Crystal & Space group & Functional & Calculated energy gap [eV] \\
\hline
Ga4AlP5 & I-4 & optB86b-vdW & 1.61 \\
triclinic C$_{15}$H$_{17}$BrO$_3$S & P-1 & HSE & 4.29 \\